- ZnMg3O4 (Cm): PET-OMAD-S (machine-learned potential) direction-averaged CLTE at 300 K 3.522 ×10⁻⁶ K⁻¹, Grüneisen parameter at 300 K 0.482, constant-pressure heat capacity (Cp) at 300 K 151.28 J/(mol K), S at 298.15 K 139.04 J/(mol K)
- Tl15Na4Te20 (I4), element: Na: a learned potential, harmonic, at constant volume, on a structure that the potential relaxed and DFT didn't constant-volume heat capacity CV at 298 K (MLIP, harmonic approximation) 959 J/(mol K)